DFT results

With r2SCAN+rVV10, we obtain for LuOCl (space group No. 129) a net moment m per formula unit of 0.00 μ_B.
Calculations on PbCu2O4 (space group I41/a) with r2SCAN+U yield a net moment m per formula unit of 0.00 μ_B.